DFT results

formula & symmetry & theory & lightness in the CIE L*a*b* color space & a* & CIELAB b* (+ yellow, − blue) & chroma in the CIE L*a*b* colour space \\
\hline
Sr₆IrPt & Amm2, no. 38 & r²SCAN+rVV10 & 76 & -1 & 9 & 9 \\